With MACE-MPA-0+D3(BJ) (machine-learned potential), we obtain for LuGaO₃ (#156) a unit-cell volume of 60.80 Å³ and a number of formula units Z of 1.
Calculations on MgHfRuAu (#216) with rSCAN yield a unit-cell volume (Z = 4) of 273.1 Å³.